{"compound": "KCuCl₂", "space_group": "R-3m", "method": "WC", "unit cell volume (hexagonal axes, 12 atoms) [Å³]": 420.3}
{"compound": "CuPt-ordered InGaAs2", "space_group": "R3m", "method": "HSEsol", "volume of the unit cell (hexagonal axes, 12 atoms) [Å³]": 299.4}